{"compound": "imiterite (Ag2HgS2)", "space_group": "P21/c", "system": "(100) facet, 11.6 Å film", "method": "TASK", "surface electron affinity [eV]": 4.05}